Simulation summary

Crystal; Space group; Method; Result
PbInBr2F; Pmmn; r2SCAN+rVV10; "electron mass within layers 0.44 m_e; electron density of states mass 0.60 m_e; effective density of conduction states at 300 K 1.2e+19 per cm³; distance to the next conduction band 0.00 eV; hole mass 0.74 m_e; hole mass within layers 0.54 m_e"
KSnH3; P2_1/m; DFT-r2SCAN; "electron mass within layers 0.75 m_e; electron density of states mass 1.1 m_e; effective density of conduction states at 300 K 3e+19 per cm³; distance to the next conduction band 0.24 eV; hole mass 1.1 m_e; hole mass within layers 1.2 m_e"
ZrSe2Br2; C2/m; r2SCAN+rVV10; "electron mass within layers 0.78 m_e; electron density of states mass 1.5 m_e; effective density of conduction states at 300 K 4.4e+19 per cm³; distance to the next conduction band 0.22 eV; hole mass 2.1 m_e; hole mass within layers 3.2 m_e"
Ca(NH3)(H5BN)2; P21/c; r2SCAN+rVV10; "electron mass within layers 1.9 m_e; electron density of states mass 2.7 m_e; effective density of conduction states at 300 K 1.1e+20 per cm³; distance to the next conduction band 0.00 eV; hole mass 2.6 m_e; hole mass within layers 3.0 m_e"
Na4GeSe4·14H2O; C2; r2SCAN+rVV10; "electron mass within layers 0.60 m_e; electron density of states mass 0.63 m_e; effective density of conduction states at 300 K 1.2e+19 per cm³; distance to the next conduction band 1.13 eV; hole mass 27 m_e; hole mass within layers 36 m_e"
vanadium oxytrifluoride (VOF3); P2_1/c; r2SCAN+rVV10; "electron mass within layers 6.9 m_e; electron density of states mass 12 m_e; effective density of conduction states at 300 K 9.9e+20 per cm³; distance to the next conduction band 0.00 eV; hole mass 5.2 m_e; hole mass within layers 3.5 m_e"
ordered MnBr0.5Cl1.5; C2/m; r2SCAN+U+rVV10; "electron mass within layers 1.3 m_e; electron density of states mass 6.1 m_e; effective density of conduction states at 300 K 3.7e+20 per cm³; distance to the next conduction band of its spin 0.00 eV; hole mass 1.7 m_e; hole mass within layers 1.1 m_e"
CaMo2O5(SeO3)2; P-1; r2SCAN+rVV10; "electron mass within layers 5.5 m_e; electron density of states mass 8.2 m_e; effective density of conduction states at 300 K 5.9e+20 per cm³; distance to the next conduction band 0.08 eV; hole mass 3.1 m_e; hole mass within layers 3.3 m_e"